r2SCAN+rVV10 run on Hg2AgBr5 in No. 8 finished: CBM effective mass = 0.39 mₑ
LDA run on C18H4I4N4S4 in No. 2, under 2 GPa (remark: doubtful) finished: CBM effective mass = 1.00 mₑ
r2SCAN+U run on LiAc3Cr2O9 in C2 finished: CBM effective mass = 19.00 mₑ
r2SCAN run on Rb2PoTe3O12 in No. 166 finished: CBM effective mass = 0.81 mₑ
r2SCAN+rVV10 run on Au6K4S5 in No. 190 finished: CBM effective mass = 0.32 mₑ
TASK run on LiK2As in No. 160 finished: CBM effective mass = 0.31 mₑ
EV93 run on PbNiLuLi in No. 216 finished: CBM effective mass = 0.61 mₑ
r2SCAN+U+rVV10 run on NiS2O8 in No. 12 finished: CBM effective mass = 10.00 mₑ
r2SCAN+rVV10 run on C2H5Cu2N5O5S in No. 14 finished: CBM effective mass = 14.00 mₑ
PBEsol+D3 run on ordered In0.5Ga0.25Al0.25N in No. 44 finished: CBM effective mass = 0.13 mₑ
r2SCAN+rVV10 run on NpAgH2Cl8 in No. 2 finished: CBM effective mass = 3.90 mₑ
r2SCAN run on KV3O6(SeO3)2 in P63 finished: CBM effective mass = 10.00 mₑ
r2SCAN run on Cu2Mg2Ba3P4 in No. 164 finished: CBM effective mass = 0.77 mₑ
r2SCAN run on MgCrO4 in Cmcm finished: CBM effective mass = 3.10 mₑ
PBEsol run on ordered Mg0.5Cd0.25Zn0.25Se in No. 8 finished: CBM effective mass = 0.14 mₑ
r2SCAN run on MgO in Pm-3m, at 4 GPa finished: CBM effective mass = 0.32 mₑ
PBEsol run on SnSeO in No. 144, under biaxial strain of +0.5% in the (0001) plane finished: CBM effective mass = 0.24 mₑ
PBEsol run on CuLi4NI2 in No. 71 finished: CBM effective mass = 0.40 mₑ
r2SCAN+rVV10 run on C4H7GaO8 in Ibam finished: CBM effective mass = 5.90 mₑ
r2SCAN+rVV10 run on magnesium indium selenide in No. 2 finished: CBM effective mass = 0.16 mₑ
revTPSS run on Pb5CdSe3Te3 in P3m1 finished: CBM effective mass = 0.18 mₑ
r2SCAN+rVV10 run on GaTeBr in No. 36 finished: CBM effective mass = 0.46 mₑ
PBEsol run on CsS3F in R3m finished: CBM effective mass = 4.10 mₑ
PBEsol+D3 run on ordered Ga0.375Al0.625P0.125As0.875 in No. 160, under 4.5 GPa finished: CBM effective mass = 0.33 mₑ
LDA run on ordered Sc0.5In0.5N in No. 156 finished: CBM effective mass = 0.22 mₑ
rVV10 run on Sb2SSeI2 in No. 6, 2D form, 3L finished: CBM effective mass = 0.24 mₑ
r2SCAN run on K3InNp2O9 in P-3m1 finished: CBM effective mass = 6.20 mₑ
r2SCAN run on NpTeO6 in No. 148 finished: CBM effective mass = 1.60 mₑ
r2SCAN run on IrBO3 in No. 167 finished: CBM effective mass = 2.10 mₑ
r2SCAN+rVV10 run on MnMg2Te3 in No. 9 finished: CBM effective mass = 1.40 mₑ
r2SCAN run on Mg2GaAsN4 in Pmn21 finished: CBM effective mass = 0.24 mₑ
r2SCAN run on Ga2CaSe2Te2 in No. 66 finished: CBM effective mass = 0.34 mₑ